Simulation summary

When CoNi$_{3}$Cu$_{3}$ in Imm2 is calculated with vdW-DF (remark: another spin order may be lower), the total spin moment is 2.69 μB per formula unit.

When Li$_{2}$CrO$_{2}$F in C2/m is calculated with r²SCAN, the total magnetic moment per formula unit is 0.00 μB.

When V$_{2}$TaNbO$_{8}$ in C222 is calculated with r²SCAN (remark: another spin order may be lower), the magnetic moment per formula unit is 3.95 μB.

When Rh4Au2Ni5 in P-1 is calculated with GGA-PBEsol (remark: another spin order may be lower), the net moment per formula unit is 3.64 μB.

We ran LDA (VWN) on UAsTe in I4/mmm (remark: other calculations of this phase find no net moment) and found that its magnetic moment is 1.93 μB per formula unit.

We ran HSE on Co5Ni2 in C2/m and found that its total spin moment is 11.21 μB per formula unit.

We ran optB86b-vdW on Ta$_{2}$TcSbS$_{6}$ in Amm2 and found that its net moment is 0.00 μB/formula unit.

When W$_{3}$Mn$_{20}$C$_{6}$ in R$\bar{3}$m is calculated with r²SCAN, the net moment is 0.00 μB per formula unit.

We ran r²SCAN on Ni$_{2}$HfSi in Pnma and found that its magnetic moment is 0.00 μB per formula unit.

When WMoCo6 in P-6m2 is calculated with DFT-LDA (remark: other calculations of this phase find no net moment), the total magnetic moment is 0.83 μB/formula unit.

When Fe$_{5}$Tl in P4/mmm is calculated with BLYP (remark: another spin order may be lower), the net moment is 11.82 μB per formula unit.

We ran r²SCAN+rVV10 on NaCuS in Cmcm and found that its magnetic moment is 0.00 μB/formula unit.

When W$_{3}$Ni in Ibam is calculated with r²SCAN, the net moment per formula unit is 0.00 μB.

We ran r²SCAN+rVV10 on BiFeO in P2/c and found that its net magnetic moment is 0.00 μB/formula unit.

When MnNi$_{5}$Al$_{4}$ in P4/mmm is calculated with r²SCAN, the net magnetic moment per formula unit is 4.49 μB.

When cubic BaF$_{2}$ in Fm$\bar{3}$m is calculated with r²SCAN, the magnetic moment is 0.00 μB/formula unit.